Calculated properties

Na2HgSnS2Te2 (space group Fmm2, orthorhombic) (+1.5% uniaxial strain parallel to [001]) was studied in DFT-HSE06, where its longest distance from Na to its first shell of neighbours equals 2.745 Å.